We ran PBEsol on As2Co4GeSiY2 (space group Amm2, orthorhombic) and found that its ΔH_mix relative to YCo2SiAs (I4mm) and YCo2GeAs (I4mm) is 0.338 meV/atom, its Hill-averaged Poisson ratio is 0.277, its polycrystalline P-wave velocity is 5.679 km s⁻¹, its transverse acoustic velocity vT in polycrystalline form is 3.154 km s⁻¹ and its Debye temperature ΘD from the average sound velocity is 424.3 K.